We ran HSE06 on TaO2I in Imm2 and found that its calculated band gap E_g is 1.41 eV.

We ran PBEsol on tetragonal Ba₂BeN₂ in I4/mmm and found that its ΔH_f is -0.76 eV per atom.

We ran HSE06 on trigonal Na₂Al₂As₂O₇ in P3̄m1 and found that its calculated band gap E_g is 5.49 eV.

When a sheet of BeSiCS (two layers, parallel, S over Be) is calculated with PBE+D3(BJ), the interlayer binding energy of the bilayer is 0.487 J/m2.

When Ni4B3 in C2/c is calculated with r2SCAN, the total magnetic moment per atom is 0.00 μ_B/atom.

We ran r²SCAN, of the electrons alone, at long wavelengths on monoclinic Mg(IO₃)₂ in P2₁ and found that its n is 1.857 and its Δn is 0.108.

When chalcopyrite GaAlN₂ is calculated with PBE, the theoretical density is 4.62 g/cc, the decomposition energy ΔE_d (compound minus competing phases) is 10 meV atom⁻¹ and the cohesive energy is 5.05 eV per atom.

We ran PBE on 2H-CuInO₂ (at 2 GPa) and found that its calculated lowest direct band-gap energy E_dir is 0.797 eV.

We ran PBEsol on tetragonal In₄As₃Sb in I4̄2m (remark: without LO-TO splitting) and found that its highest optical phonon frequency at Γ is 214 cm-1.

When hcp Mg is calculated with PBE, the ρ_0λ within the basal plane is 9.790 10⁻¹⁶ Ω m², the c-axis resistivity–mean free path product is 8.801 10⁻¹⁶ Ω m², the G_VRH is 22.11 GPa, the polycrystalline Young's modulus (Hill) is 55.66 GPa, the elastic constant C11 is 67.16 GPa and the elastic constant C12 is 25.82 GPa. In experiments on it, the shear modulus is 17 GPa (298 K, annealed), the Young's modulus is 44 GPa (hcp, 293 K), the C11 is 59.5 GPa (hcp) and the C12 is 25.61 GPa (single crystal, 298 K).

When tetragonal SrMnH₃ in P4/mmm is calculated with r2SCAN, the volume per atom is 11.5 A^3/atom.

We ran PBEsol on trigonal InAlN₂ in P3m1 and found that its lowest optical phonon frequency at Γ (imaginary shown as negative) is 66.37 cm-1, its κ_l,avg (300 K) is 60.06 W/mK, its in-plane (⊥ c) lattice thermal conductivity at 300 K is 73.03 W/mK, its c-axis κ_lat at 300 K is 34.13 W/mK and its mean κ_lat of the monoisotopic crystal at T = 300 K is 60.39 W/mK.

When cubic Sr₁₀Al₂ClF₂₅ in Fd3̄m is calculated with r2SCAN, the total magnetic moment per atom is 0.00 μ_B/atom.

When rhombohedral TiNbC in R3m is calculated with PET-MAD-S 1.6 (machine-learned potential), the volume per atom is 13.7 A^3/atom.

We ran r²SCANh on tetragonal AlSbTe in I4̄m2 and found that its ΔH_f is -0.30 eV per atom.

When CsBaAsP6 in P1 is calculated with r²SCAN+rVV10, the theoretical density is 3.18 g/cc, the decomposition energy ΔE_d (compound minus competing phases) is 31 meV atom⁻¹ and the cohesive energy is 3.60 eV per atom.